Simulation summary

Within rVV10, RuGa2 (Fddd) is found to have a volume of the conventional unit cell of 355.2 Å³ and a number of atoms in the cell of 24.
Within PET-OMat-S (machine-learned potential), trigonal Sn7Ge4Pb (P3m1) is found to have a volume of the conventional unit cell of 394.0 Å³ and a number of atoms in the cell of 12.
Within r2SCAN+rVV10, tetragonal IrBaB (P4/nmm) is found to have a volume of the conventional unit cell (6 atoms) of 149.9 Å³.
Within r2SCAN+U+rVV10, monoclinic CrCuKCl6 (C2) is found to have a volume of the conventional unit cell of 453.4 Å³, a number of atoms in the cell of 18 and a volume per atom of 25.19 Å³.
Within DFT (LDA), hexagonal ReSSe (P-6m2) is found to have a volume of the conventional unit cell of 104.2 Å³, a number of formula units Z of 2 and a volume per atom of 17.36 Å³.
Within DFT (r2SCAN), cubic ordered Sr0.5Ca0.5In0.5Al0.5 (F-43m) is found to have a volume of the conventional unit cell of 472.5 Å³ and a number of atoms in the cell of 16.
monoclinic Cd2BaRb2S4 (C2/m) was studied in hybrid DFT (HSE06), where its volume of the conventional unit cell (18 atoms) equals 565.2 Å³.
hexagonal OsTl3F8 (P6_3mc) was studied in DFT (r2SCAN), where its volume of the conventional unit cell (24 atoms) equals 428.4 Å³.
HfRu4Ge2 (P42/mnm) was studied in DFT (r2SCAN), where its volume of the conventional unit cell (Z = 2) equals 214.9 Å³ and its volume per atom equals 15.35 Å³.
Within r2SCAN+U, Fe4Mo3O14 (P42/mcm) is found to have a volume of the conventional unit cell of 465.4 Å³ and a number of atoms in the cell of 42.
γ-CuBr (F-43m) was studied in DFT (PBEsol), where its volume of the conventional unit cell (8 atoms) equals 174.6 Å³.
cubic Ir2FeIn (Fm-3m) was studied in SOGGA, where its volume of the conventional unit cell (16 atoms) equals 236.4 Å³.
Within DFT (r2SCAN), rhombohedral Ti3MgLa2Ba2O12 (R-3) is found to have a volume of the conventional unit cell (hexagonal axes, 60 atoms) of 748.2 Å³ and a volume per atom of 12.47 Å³.
rhombohedral ZnCdTe2 (R3m) was studied in PET-MAD-S 1.6 (machine-learned potential), where its volume of the conventional unit cell (hexagonal axes) equals 381.1 Å³ and its number of formula units Z equals 3.
diamond-cubic germanium was studied in LAK, where its volume of the conventional unit cell equals 194.4 Å³ and its number of atoms in the cell equals 8.
trigonal ordered Cd0.875Hg0.125S0.75Se0.25 (P3m1) was studied in SevenNet-0 (machine-learned potential), where its volume of the conventional unit cell equals 436.3 Å³ and its number of atoms in the cell equals 16.
Within r2SCAN+rVV10, trigonal Zn4CaO5 (P3m1) is found to have a volume of the conventional unit cell (20 atoms) of 254.6 Å³.
trigonal SnSi2 (P-3m1) was studied in TPSS, where its volume of the conventional unit cell (6 atoms) equals 145.2 Å³ and its volume per atom equals 24.20 Å³.
TiO2(B) (C2/m) was studied in DFT (PBEsol), where its volume of the conventional unit cell equals 283.9 Å³ and its number of formula units Z equals 8.
Within LDA+U, tetragonal ordered SrZr0.5Ti0.5O3 (I4/m) is found to have a volume of the conventional unit cell (20 atoms) of 249.9 Å³ and a volume per atom of 12.50 Å³.
Within revPBE, Ba2In2Se5 (Pbca) is found to have a volume of the conventional unit cell of 2429 Å³, a number of atoms in the cell of 72 and a volume per atom of 33.74 Å³.
NiAs-type PtBi (P63/mmc) was studied in DFT (PBEsol), where its volume of the conventional unit cell (Z = 2) equals 90.49 Å³.
hexagonal InLa2 (P6_3/mmc) was studied in DFT (PBEsol), where its volume of the conventional unit cell (Z = 2) equals 185.7 Å³.
Within CHGNet 0.3.0 (machine-learned potential), monoclinic SnGeSe2 (Cm) is found to have a volume of the conventional unit cell of 210.1 Å³, a number of formula units Z of 2 and a volume per atom of 26.26 Å³.